crystal, symmetry, method, result
CsKCoI4, "P2_1/m, no. 11", r2SCAN+U+rVV10, "sizes of spin moments (with spin-orbit coupling, Co) 2.57 μB"
K4Ac3PuTe8, "R-3m, no. 166", r2SCAN+rVV10, "sizes of spin moments (with spin-orbit coupling, Pu) 4.82 μB; net spin moment (with spin-orbit coupling) 4.87 μB per formula unit"
CdRhPuO6, "P-31c, no. 163", r²SCAN, "sizes of spin moments (with spin-orbit coupling, Pu) 1.20 μB"
Na4BiNp3S8, "R-3m, no. 166", r²SCAN, "sizes of spin moments (with spin-orbit coupling, Np) 3.52 μB; net spin moment (with spin-orbit coupling) 11.61 μB per formula unit"
Sr2MgTaO6, "Fm-3m, no. 225", r²SCAN, "sizes of spin moments (with spin-orbit coupling, O) 0.17 μB; net spin moment (with spin-orbit coupling) 1.00 μB per formula unit"
CsZnPuTe3, "Cmcm, no. 63", r2SCAN+rVV10, "sizes of spin moments (with spin-orbit coupling, Pu) 4.80 μB; net spin moment (with spin-orbit coupling) 4.87 μB per formula unit"
RbTl2UTe4, "P2/m, no. 10", r2SCAN+rVV10, "sizes of spin moments (with spin-orbit coupling, U) 1.95 μB"
TlCuRhCl6, C2, r2SCAN+U+rVV10, "sizes of spin moments (with spin-orbit coupling, Cu) 0.58 μB"